DFT results

Gd3WC7 in Cmcm by PBE+U => unit cell volume 556.2 Å³, number of atoms in the cell 44
Sr4Pd3Au5Sn2Ge6 in Fmm2 by DFT (r2SCAN) => unit cell volume (80 atoms) 1736 Å³, volume per atom 21.69 Å³
LaY2Si2 in Cmmm, orthorhombic by DFT (r2SCAN) => volume of the unit cell (Z = 2) 256.7 Å³
NbSiO4 in Cmmm, orthorhombic by MACE-MPA-0 (machine-learned potential) => cell volume (12 atoms) 121.2 Å³, volume per atom 10.10 Å³
barium pyrovanadate (Ba2V2O7) in Cmcm, orthorhombic by PBE+U => unit cell volume 595.3 Å³, number of atoms in the cell 44
Re3Fe3Pt2 in Amm2, orthorhombic by PET-OMat-S (machine-learned potential) => volume of the unit cell 219.6 Å³, number of atoms in the cell 16, volume per atom 13.72 Å³
Mg3Cu2Cd2P4 in P-3m1, trigonal by DFT (r2SCAN) => volume of the conventional unit cell 193.1 Å³, number of atoms in the cell 11, volume per atom 17.55 Å³
NiSi2 in Fm-3m by GFN1-xTB (tight binding) => unit cell volume 179.7 Å³, number of atoms in the cell 12